Simulation summary

Cs2Pd3Te4 [Fmmm], at 300 K by r²SCAN+rVV10 -> median group velocity v_g of the heat carriers in the direction of maximum thermal conductivity 0.99 km/s, κ-weighted median phonon lifetime for transport along the most conductive direction 10 ps
copper selenite [P2_1/c, #14], T/K = 300 by r²SCAN+rVV10 -> median group velocity v_g of the heat carriers in the direction of maximum thermal conductivity 2.0 km/s, κ-weighted median phonon lifetime for transport along the most conductive direction 11 ps
PbCdOCl2 [P21/c], at 300 K by r²SCAN -> median group velocity v_g of the heat carriers in the direction of maximum thermal conductivity 1.3 km/s, κ-weighted median phonon lifetime for transport along the most conductive direction 5.7 ps
Ca3Mg2Cu2Sb4 [P-3m1], at 300 K by r²SCAN+rVV10 -> median group velocity v_g of the heat carriers in the direction of maximum thermal conductivity 1.7 km/s, κ-weighted median phonon lifetime for transport along the most conductive direction 9.7 ps